Calculated properties

Calculations on Y2Ru3Al (space group R-3m) with DFT-r2SCAN yield a field gradient's asymmetry (Al) of 0.00, a quadrupole coupling size (Al) of 8.93 MHz and a highest NQR line (Al) of 2.68 MHz. With HSE06+SOC, we obtain for CB electrons in bismuth aluminum bromide BiAlBr₆ (space group P1̄, no. 2) a Seebeck coefficient at 300 K (doping 1e+18 per cm³) of -596 μV/K, a Seebeck coefficient at 300 K (doping 1e+19 per cm³) of -399 μV/K, a Seebeck coefficient at 300 K (doping 1e+20 per cm³) of -209 μV/K and a Seebeck coefficient at 300 K (doping 1e+21 per cm³) of -41 μV/K. Calculations on ordered CaTa₀.₇₅Nb₀.₂₅N₂ (space group P2/m, no. 10) with DFT-r2SCAN yield a density of 7.82 g/cm³, an energy above competing phases of 23 meV/atom, a cohesive energy of 6.23 eV/atom and a states at Fermi level of 0.29 per eV per atom. With r2SCAN+rVV10, we obtain for ScOCl (space group Pmmn, no. 59) (at 300 K) a lattice thermal conductivity of 8.7 W/(m K), an isotopically pure lattice thermal conductivity of 8.8 W/(m K), a lattice thermal conductivity in 100 nm grains of 6.3 W/(m K), a lattice thermal diffusivity of 4.7 mm²/s, an isochoric heat capacity of 1.85 MJ/(m³ K) and a heat capacity weighted anharmonic linewidth percent of frequency of 2.1. Calculations on ThU4O10 (space group C2) with r2SCAN+U yield an electron mass (along c) of 8.9 m_e and an electron mass (along b) of 23 m_e. Calculations on Bi substituting for Se in a sheet of Mo2SSeTe2 (1 in 6) with DFT-r2SCAN yield a substitution energy of 2.25 eV. Calculations on the strontium gold germanide SrAu₆Ge₂ (space group P4/mmm, no. 123) with DFT-r2SCAN yield a mean Bader charge (Sr) of 1.47 e, a mean Bader charge (Au) of -0.29 e and a mean Bader charge (Ge) of 0.14 e. Calculations on BiSnSbO₆ (space group P312, no. 149) with DFT-r2SCAN yield an electrons per atom (filled shells, Sn 5p) of 0.9, a band centre from the valence band top (filled shells, Sn 5p) of -4.35 eV, an electrons per atom (filled shells, Sb 5s) of 0.7, a band centre from the valence band top (filled shells, Sb 5s) of -8.36 eV, an electrons per atom (filled shells, Sb 5p) of 1.1 and a band centre from the valence band top (filled shells, Sb 5p) of -4.99 eV. With r2SCAN+rVV10, we obtain for the Ba-Pd-Al compound BaPdAl (space group P4/nmm, no. 129) a states at the Fermi level per eV per atom of its element (Ba 5d) of 0.78, a states at the Fermi level per eV per atom of its element (Pd 4d) of 0.20 and a states at the Fermi level per eV per atom of its element (Al 3p) of 0.50. Calculations on the Co-Ag compound CoAg₃ (space group Pm3̄m, no. 221) with MN15-L (remark: doubtful) yield a mean Fermi velocity of 6.537 10⁵ m/s and a spin polarisation near the Fermi level of -33.35 %. Calculations on cubic CsMgPO₄·6H₂O with DFT-r2SCAN yield a powder d of 0.83 pm/V, a largest d with pump and harmonic polarised alike of 1.14 pm/V, a refractive index of 1.50 and a Miller ratio of 0.426 pm/V. With DFT-r2SCAN, we obtain for the magnesium molybdenum oxide Mg₃MoO₆ (space group R3, no. 146) (remark: signs depend on the cell's orientation) a Pockels coefficient (r33) of 6.38 pm/V, a Pockels coefficient (r13) of 3.64 pm/V, a Pockels coefficient (r51) of 2.76 pm/V, a Pockels coefficient (r41) of -0.79 pm/V, a Pockels coefficient (r22) of -0.57 pm/V and a Pockels coefficient (r11) of -0.28 pm/V. Calculations on the Ca-La-Ag compound CaLa₂Ag₆ (space group P6/mmm, no. 191) with DFT-PBEsol yield a formation energy of -0.25 eV per atom. Calculations on La_Ca-Y_Ca in fluorite CaF₂ with PBE0 (remark: the host may rearrange around La_Ca–Y_Ca(-1); the host may rearrange around La_Ca–Y_Ca(-2); at or just beyond a band edge in HSE06) yield a transition level above valence band (-1/-2) of 9.93 eV and a transition level below conduction band (-1/-2) of 0.28 eV. Calculations on the (0 0 1) face of titanium tin sulfide Ti₃Sn₅S₁₂ (space group Pm, no. 6) (S termination above Sn, from the bulk band edges) with DFT-HSE06 yield a surface ionization energy of 5.57 eV. Calculations on the barium copper uranium sulfide Ba₂Cu₂US₅ (space group C2/m, no. 12) with DFT-r2SCAN yield a shear modulus of 31.0 GPa, a Young's modulus of 78.3 GPa, a Poisson ratio of 0.26, a density of 5.66 g/cm³, a hydrostatic bulk modulus of 55.1 GPa and a universal anisotropy index of 0.44. With r2SCAN+rVV10, we obtain for C₆H₄N₂S₃ (space group Cc, no. 9) an elastic constant (C44) of 12.9 GPa, an elastic constant (C55) of 11.6 GPa, an elastic constant (C66) of 10.5 GPa, an elastic constant (C15) of -4.2 GPa, an elastic constant (C25) of 2.5 GPa and an elastic constant (C35) of -3.4 GPa. With HSE06+SOC, we obtain for positive charge carriers (holes) in indium tantalum oxide InTaO₄ (space group C2/m, no. 12) a Seebeck coefficient at 300 K (doping 1e+18 per cm³) of 700 μV/K, a Seebeck coefficient at 300 K (doping 1e+19 per cm³) of 502 μV/K, a Seebeck coefficient at 300 K (doping 1e+20 per cm³) of 304 μV/K and a Seebeck coefficient at 300 K (doping 1e+21 per cm³) of 116 μV/K. Calculations on Ca2Pd4ZnSb3 (space group P-4m2) with DFT-r2SCAN yield a plasma frequency of 4.28 eV, a rms Fermi velocity of 6.07 ×10⁵ m/s, a resistivity times mean free path of 17.0 ×10⁻¹⁶ Ω m², a lowest plasma frequency of 3.63 eV, a highest plasma frequency of 4.58 eV and a resistivity times mean free path along best axis of 14.7 ×10⁻¹⁶ Ω m². With HSE06+SOC, we obtain for the AlAs₀.₀₆₂₅P₀.₆₈₇₅Sb₀.₂₅/germanium interface on GaAs(110) a hole barrier from the first layer into the second of -1.064 eV, a calculated first layer's gap of 1.553 eV and a calculated second layer's gap of 0.711 eV. With PET-OMat-S (machine-learned potential), we obtain for Ge₆SSe₄Te (space group P3m1, no. 156) a bulk modulus of 34 GPa. Calculations on Au_Si-Sb_Si in diamond cubic Si (space group Fd3̄m, no. 227) with DFT-HSE06 yield a net spin moment (charge +1) of 1 μB and a net spin moment (charge -1) of 1 μB. With DFT-PBEsol, we obtain for In6AlAs6P (space group R3m) (-3% biaxial strain in the (0001) plane, other dimensions held) an energy relative to the unstrained cell of 23.36 meV/atom and a mean in-plane stress, positive in tension of -4.902 GPa. With MACE-MPA-0 (machine-learned potential), we obtain for CaIn2SnO6 (space group R3) (+1.5% biaxial strain in the (10-10) plane, other dimensions held) an energy relative to the unstrained cell of 5.390 meV/atom and a mean in-plane stress, positive in tension of 4.108 GPa.